Calculated properties

- monoclinic Sr2Sn4Te5S in C2/m: SOGGA me* 0.15 mₑ